DFT results

r²SCAN with spin–orbit coupling run on As2Se3 [#12] (remark: The undoped crystal's own electrons and holes change the coefficient by 10 μV/K or more up to 10¹⁸ per cm³ at 600 K and up to 10¹⁹ at 900 K, and the second set's often at heavier doping and lower temperature too. Those values, of which some even have their sign reversed, hang on the gap, and on giving electrons and holes the same relaxation time. r2SCAN usually makes a gap too narrow. HSE06 gives these bands a gap of 1.03 eV) finished: S (undoped, highest-σ direction, 600 K) = -405 μV K⁻¹, S (undoped, highest-σ direction, 900 K) = -291 μV K⁻¹, intrinsic S at T = 600 K along the principal axis with the second-largest σ = -294 μV K⁻¹, intrinsic S at T = 900 K along the principal axis with the second-largest σ = -183 μV K⁻¹
r²SCAN with spin–orbit coupling run on AgGeO5Sb [#15] (remark: The undoped crystal's own electrons and holes change the coefficient by 10 μV/K or more up to 10¹⁸ per cm³ at 600 K and up to 10²⁰ at 900 K, and the second set's often at heavier doping and lower temperature too. Those values, of which some even have their sign reversed, hang on the gap, and on giving electrons and holes the same relaxation time. r2SCAN usually makes a gap too narrow. HSE06 gives these bands a gap of 2.05 eV; The holes are so heavy that they may hop rather than move in bands, which the calculation assumes) finished: S (undoped, highest-σ direction, 600 K) = -660 μV K⁻¹, S (undoped, highest-σ direction, 900 K) = -446 μV K⁻¹, intrinsic S at T = 600 K along the principal axis with the second-largest σ = -608 μV K⁻¹, intrinsic S at T = 900 K along the principal axis with the second-largest σ = -406 μV K⁻¹, undoped Seebeck coefficient along the third-best conducting direction at 600 K = -671 μV K⁻¹, undoped Seebeck coefficient along the third-best conducting direction at 900 K = -451 μV K⁻¹
HSE06 with spin–orbit coupling run on magnesium zinc tin arsenide (MgZnSn2As4) [#82] finished: Seebeck coefficient S of the undoped material at 600 K = -551 μV K⁻¹, Seebeck coefficient S of the undoped material at 900 K = -354 μV K⁻¹
r²SCAN with spin–orbit coupling run on AlBaHSi [#156] (remark: The undoped crystal's own electrons and holes change the coefficient by 10 μV/K or more up to 10¹⁹ per cm³ at 900 K, and the second set's often at heavier doping and lower temperature too. Those values hang on the gap, and on giving electrons and holes the same relaxation time. r2SCAN usually makes a gap too narrow. HSE06 gives these bands a gap of 1.18 eV) finished: Seebeck tensor component S_aa at 600 K without doping = -360 μV K⁻¹, Seebeck tensor component S_aa at 900 K without doping = -272 μV K⁻¹, thermopower S (undoped, c direction, 600 K) = -193 μV K⁻¹, thermopower S (undoped, c direction, 900 K) = -207 μV K⁻¹